Calculated properties

With r2SCAN+rVV10, we obtain for Li2C6H4O8S2·2H2O (space group P-1, triclinic) a cV(298 K) of 1.07 J g⁻¹ K⁻¹.
Calculations on MnRh2IrO8 (space group Cmmm, orthorhombic) with r2SCAN+U yield an optical reflectivity R at 450 nm of 30 %, an optical reflectivity R at 550 nm of 27 %, an optical reflectivity R at 633 nm of 30 % and an optical reflectivity R at 650 nm of 30 %.
Calculations on Ga2Al4O9 (space group C2/m) with hybrid DFT (HSE06) yield a V/N of 9.7 Å^3/atom.
Calculations on SmPtSn (space group Pnma, orthorhombic) with DFT (r2SCAN) yield a volume-specific absorption cross-section σ_abs/V of a small sphere in H₂O (400–700 nm) of 17 μm²/μm³ and a volume-specific absorption cross-section σ_abs/V of a small sphere in H₂O (700–1350 nm) of 7.2 μm²/μm³.
Calculations on KCuCrCl6 (space group C2, monoclinic) with r2SCAN+U+rVV10 yield an E_hull of 35 meV per atom and a density of 2.69 g/cm3.
Calculations on Ag2CdSnTe3S (space group Cm) with r2SCAN+rVV10 yield a bulk/shear modulus ratio of 3.56, a longitudinal sound velocity of 3.29 km/s, a S-wave velocity VS of 1.49 km/s, a mean sound speed of 1.68 km/s, a TD of 160 K and a minimum lattice thermal conductivity of 0.36 W/mK.
Calculations on an aluminum–magnesium defect pair (AlGa–MgGa) in β-gallium oxide (space group C2/m, monoclinic) with DFT (r2SCAN) yield a transition level ε(+1/0) measured from the VBM of -0.10 eV and an acceptor ionization energy (0/-1) of 0.26 eV.
With DFT (PBEsol), we obtain for stannite-type copper cadmium tin selenide (uniaxial strain ∥ [001]: +4.5%, transverse dimensions constant) a softest optical mode frequency at q = 0 (negative if unstable) of 52.56 cm⁻¹.